First-principles data

| Crystal | Space group | Theory | Volume of the unit cell [Å³] | Number of atoms in the cell |
|---|---|---|---|---|
| CuNb | P4/mmm, tetragonal | PBEsol | 29.28 | 2 |